TiB2 (space group I41/amd) by r2SCAN => total magnetic moment 0.00 μB/formula unit
In2NiCo (space group P4/mmm) by PBEsol (remark: another spin order may be lower) => total magnetic moment 0.75 μB/formula unit
RuIr2TaO8 (space group Cmm2) by PBE (remark: another spin order may be lower) => total magnetic moment 0.77 μB/formula unit
Sn2Ga2Ti (space group Amm2) by r2SCAN => total magnetic moment 0.00 μB/formula unit
Sn2Mn2Y (space group I4/mmm) by WC (remark: not the ground state) => total magnetic moment 7.23 μB/formula unit
BaCo2F6 (space group P-31m) by r2SCAN+U => total magnetic moment 6.00 μB/formula unit
L21 AlHfNi2 by r2SCAN+D4 => total magnetic moment 0.00 μB/formula unit
Co4Ge (space group I4/m) by HSE06 => total magnetic moment 7.07 μB/formula unit